According to LDA, purple plague (Al2Au) (Fm-3m) has a volume of the unit cell of 211.1 Å³ and a number of atoms in the cell of 12.
At the rVV10 level, Cl4O3SU2 (R3m) shows a unit cell volume (hexagonal axes, 30 atoms) of 651.6 Å³.
At the PET-OMat-S+D3(BJ) (machine-learned potential) level, Al2As3In3P2 (Imm2) shows a volume of the unit cell of 498.2 Å³, a number of atoms in the cell of 20 and a volume per atom of 24.91 Å³.
At the MACE-MPA-0 (machine-learned potential) level, 3R-copper indium oxide shows a volume of the conventional unit cell (hexagonal axes, Z = 3) of 172.8 Å³.
According to r2SCAN+D4, 2H-LiNbS2 has a unit cell volume of 125.4 Å³ and a number of formula units Z of 2.
According to SevenNet-0+D3(BJ) (machine-learned potential), Bi2Sb4SeTe8 (C2/m) has a cell volume V (Z = 2) of 944.6 Å³.
At the r2SCAN+rVV10 level, Mg2Al2SbSe5 (P-3m1) shows a volume of the conventional unit cell (20 atoms) of 490.6 Å³.
At the r2SCAN level, KIO3 (potassium iodate) (R3) shows a unit cell volume (hexagonal axes) of 1067 Å³ and a number of formula units Z of 12.